First-principles data

With r2SCAN+rVV10, we obtain for Lu2SbCl2 [P-3m1] a formation energy per atom of -1.8 eV atom⁻¹.

With r2SCAN+rVV10, we obtain for Li5CdSnSb (lithium cadmium tin antimonide) [R3m] a formation energy per atom of -0.5 eV atom⁻¹.

Calculations on Na2MgSn5 [I-42d] with DFT-r2SCAN yield a volumetric mass density of 4.56 g/cc and a cohesive energy per atom of 2.71 eV atom⁻¹.

With AM05+U, we obtain for ordered Mg0.5Zn0.5O [P4/mmm] ([001], [100] shear strain component = +4.5%) an E_strain of 7.224 meV/atom and a stress in shear of 5.562 GPa.